First-principles data

## tetragonal SnZnO₂ (No. 141)
r2SCAN meta-GGA results
volume per atom: 13 Å^3/atom

## monoclinic Rb₅Li₆B₁₁O₂₂ (No. 5)
r2SCAN meta-GGA results
remark: signs depend on the cell's orientation
Pockels coefficient r41: 0.73 pm/V
Pockels coefficient r12: 0.73 pm/V
Pockels coefficient r52: -0.55 pm/V
Pockels coefficient r61: 0.27 pm/V
Pockels coefficient r22: -0.08 pm/V
Pockels coefficient r43: -0.07 pm/V

## Zr(0001) coating on TiO₂(101) (rutile type)
r²SCAN+rVV10 results
equilibrium interfacial distance d0: 1.20 angstrom

## monoclinic YCoF₅ (No. 15), at 300 K
r²SCAN+U results
phonon frequency below which 50% of the heat is carried: 69 1/cm
phonon frequency below which 90% of the heat is carried: 277 1/cm

## BaMg6Ag4 (P-6m2), (10-10) surface, ending in half a plane of Ba over 2 Mg and, on the other side, ending in half a plane of Ba over Mg
r2SCAN meta-GGA results
averaged surface energy E_surf: 0.76 J m⁻²
azimuthally averaged mean surface stress (tensile > 0): 0.7 N/m

## 2H-WS2 (P63/mmc), O on S's site next to interstitial H
HSE06 hybrid DFT results
binding energy (positive means attraction) for EF at the VBM: 0.81 eV
binding energy (positive means attraction) for EF at midgap: 0.81 eV
binding energy (positive means attraction) for EF at the CBM: 0.28 eV
binding energy (positive means attraction) for neutral defects: 0.61 eV

## hexagonal Lu₅Ge₃O (No. 193)
r2SCAN meta-GGA results
lutetium 5d density of states at the Fermi energy per eV per lutetium atom: 0.45
lutetium 4f density of states at the Fermi energy per eV per lutetium atom: 0.002
germanium 4s density of states at the Fermi energy per eV per germanium atom: 0.003
germanium 4p density of states at the Fermi energy per eV per germanium atom: 0.044
oxygen 2p density of states at the Fermi energy per eV per oxygen atom: 0.034

## triclinic Ag₈GeTe₆ (No. 1)
r²SCAN+rVV10 results
electron effective mass m*: 0.33 m_0

## Fm-3m TiN(100) on R-3m LiRhO2(10-14)
r²SCAN+rVV10 with HSE06 band edges results
remark: this method failed a lab check: a barrier's change between two metals on one substrate
ΦBn: 0.462 eV
ΦBp: 2.92 eV

## tetragonal Cd₄MnPd₅ (No. 123)
HSE06 hybrid DFT results
remark: not the ground state
enthalpy of formation: -0.6 eV per atom

## tetragonal Cs₂CeSe₂I₂ (No. 139)
r²SCAN+rVV10 shifted to the HSE06 gap results
zero-frequency electronic refractive index: 2.35
electronic contribution to the dielectric constant: 5.52
refractive index n (λ = 589 nm): 3.28
Δn(λ → ∞): 0.457
birefringence (λ = 589 nm): 0.772
direct absorption onset at α = 1 μm⁻¹: 1.09 eV

## SiB3 (Imma), B 1s core level
HSE06 hybrid DFT results
binding energy below the valence band edge: 186.19 eV

## monoclinic Cu₃(SeO₃)₂Cl₂ (No. 12)
r²SCAN+rVV10 results
elastic stiffness constant C11: 70.6 GPa
elastic stiffness constant C12: 21.5 GPa
elastic stiffness constant C13: 21.7 GPa
elastic stiffness constant C22: 210 GPa
elastic stiffness constant C23: 12.1 GPa
elastic stiffness constant C33: 33.8 GPa

## hexagonal Lu₄C₂SSe (No. 187)
rVV10 results
enthalpy of formation: -1.3 eV per atom

## Na2LiGaI4 (I4/mmm)
WC results
lowest ω_opt(Γ) (< 0 if imaginary): -30.96 1/cm

## rhombohedral Na₃Sc₃PuS₈ (No. 166)
r2SCAN meta-GGA results
on-site magnetic moment m_Pu: 3.97 μ_B

## monoclinic diarsenic triselenide (As₂Se₃) (No. 12)
r²SCAN+D3(BJ) results
remark: without LO-TO splitting
highest-frequency Γ mode without LO–TO splitting: 252 1/cm

## NH4BeCl3 (P1)
r²SCAN+rVV10 results
formation energy relative to the convex hull: 13 meV atom⁻¹
E_coh: 3.48 eV per atom
crystallographic density Dx: 1.81 g/cm3

## calcite-type VBO3 (R-3c), at 300 K
r²SCAN+U results
50% thermal conductivity accumulation frequency at 100 nm grain size: 179 1/cm
90% thermal conductivity accumulation frequency at 100 nm grain size: 313 1/cm

## cubic BaSnO3 (Pm-3m), (100) surface, against: water
band alignment (HSE06, as a correction to r²SCAN+rVV10) results
remark: from the mean of two faces 2.0 eV apart
HSE06 driving force for photocatalytic H₂ evolution at pH 7: 0.99 eV
band-edge overpotential for oxygen evolution χ(O₂) at pH 7 (HSE06): 0.42 eV
minimum HSE06 band-edge margin of the lowest-energy surface for straddling the water redox potentials at neutral pH: 0.42 eV

## CaCo2Te3O8Cl2 (P21/c)
r²SCAN+U+rVV10 results
incompressibility: 42 GPa

## ThCr2Si2 (I4/mmm)
r2SCAN meta-GGA results
absolute value of the nuclear quadrupole coupling constant of chromium: 6.63 MHz
highest Cr NQR frequency: 3.32 MHz
EFG Vzz (Si): 2.78 ×10²¹ V/m²
asymmetry parameter η of the Si EFG tensor: 0.00

## rhombohedral Cs₂Ca(CO₃)₂ (No. 166)
r2SCAN meta-GGA results
formation energy relative to the convex hull: 0.0 meV atom⁻¹
E_coh: 5.38 eV per atom
crystallographic density Dx: 3.90 g/cm3

## trigonal BeAcGeH (No. 156), neutral H vacancy defect (Vac_H), 36-atom cell, from the pure elements
HSE06 hybrid DFT results
remark: doubtful: it includes the strain energy of another functional's geometry
energy of formation: 1.0 eV